First-principles data

Crystal & Symmetry & System & Functional & Remark & Result \\
\hline
ZnSiF6 & R-3 & (01-12) surface & r2SCAN+rVV10 & - & VBM depth below vacuum 10.18 eV \\
Sc$_{2}$InN$_{3}$ (scandium indium nitride) & I4mm & - & r2SCAN meta-GGA & - & density 4.46 g/cc; energy relative to competing phases 57 meV/atom; atomisation energy per atom 5.57 eV/atom; density of states at the Fermi energy 0.09 per eV per atom \\
SrOHI & Pnma & holes & HSE06+SOC & - & Seebeck coefficient α for a doping density of 1e+18/cm³ at 300 K 678 uV/K; Seebeck coefficient α for a doping density of 1e+19/cm³ at 300 K 479 uV/K; Seebeck coefficient α for a doping density of 1e+20/cm³ at 300 K 282 uV/K; Seebeck coefficient α for a doping density of 1e+21/cm³ at 300 K 82 uV/K \\
NaNi4(PO4)3 & Pnnm & - & r2SCAN+U & - & hole effective mass along c 0.90 mₑ \\
V-Pd compound V$_{2}$Pd & C2/m & - & r2SCAN meta-GGA & - & volume per atom 13.7 Å³/atom \\
Ta-Ir compound TaIr & Cmcm & - & HSE03 & - & bulk modulus K 282 GPa \\
Mo$_{3}$TaS$_{6}$Se$_{2}$ & P$\bar{6}$m2 & neutral S-site vacancy (site 2 of 3), simulation box of 48 atoms & GFN1-xTB (tight binding) & doubtful: it relaxed to a cell whose proportions differ from the given one's by over 8% & electronic DOS in a window of about ±0.4 eV centered on the Fermi energy 0.314 states/eV per atom \\
Nb$_{3}$AlC$_{2}$ (niobium aluminum carbide) & P6$_{3}$/mmc & - & r2SCAN, from the Fermi surface & - & average plasma frequency 2.40 eV \\
LaAu2O4 & C2/c & - & r2SCAN meta-GGA & - & energy above the ground-state hull 56 meV/atom; atomisation energy per atom 4.64 eV/atom; density 10.04 g/cc; formation energy with SOC -1.493 eV/atom \\
Ir-Al compound Ir$_{2}$Al$_{3}$ & P$\bar{3}$m1 & neutral Ir self-interstitial, supercell size: 45 atoms, chemical potential limit: Al-rich & r2SCAN meta-GGA & - & formation energy -0.16 eV \\
Pr-Ni-Ga compound Pr$_{3}$NiGa & Pmc2$_{1}$ & - & r2SCAN meta-GGA & - & bulk modulus K 54 GPa \\
YAl7N8 & Cm & interstitial N & r2SCAN with HSE06 band edges & - & emission FWHM at 300 K for hole capture in charge state -1 0.64 eV \\
Y-Pd compound Y$_{3}$Pd & Pnma & - & r2SCAN meta-GGA & - & (ρλ)_max (worst transport axis) 41.8 ×10⁻¹⁶ Ω m²; spin polarization P of the electric current -10 % \\
3C-SiC & - & Cr-on-Si substitution, growth conditions giving the lowest defect formation energy & r2SCAN with HSE06 band edges & - & energy of formation for net charge +2 with the electron chemical potential at the VBM 1.07 eV; energy of formation for net charge +1 with the electron chemical potential at the VBM 1.22 eV; energy of formation for net charge 0 with the electron chemical potential at the VBM 1.81 eV; energy of formation for net charge -1 with the electron chemical potential at the VBM 4.50 eV \\
Pt-Ni-Ag compound Pt$_{3}$Ni$_{2}$Ag & P4/mmm & - & DFT (PBEsol) & - & polycrystalline transverse sound velocity 2.224 km s⁻¹; θ$_{D}$^el 309.9 K \\
GdFe2 & Fd-3m & - & MACE-MPA-0 (machine-learned potential) & not the ground state & volume per atom 16.3 Å³/atom \\